Compound  Symmetry  System  Theory  Mean linear thermal expansion from 300 K to 1200 K in dynamics under a potential corrected by DFT [10⁻⁶/K]
triclinic LuCuW2O8  #2  temperature: 1200  PET-MAD corrected by r²SCAN, by classical dynamics  6.2